Simulation summary

DFT-PBEsol predicts that rubidium zinc arsenide (RbZn4As3) (space group P4/mmm) (carriers: holes, per-atom: 0.1) has a superconducting transition temperature at a doping of 0.1 holes per atom of 0.0 K, a superconducting critical temperature T_c at a hole doping of 0.1 per atom (anisotropic theory) of 0.0 K, a λ at 0.1 holes/atom of 0.29 and a logarithmic average phonon frequency ω_log at 0.1 holes per atom of 9.5 meV.